First-principles data

Hf3Rh2C2 in I4/mmm
functional: r2SCAN
smallest commensurate supercell area on 4H-SiC(0001) with strain ≤ 2%: 172 Å²
misfit strain for the best simple match to 4H-SiC(0001): 9.9 %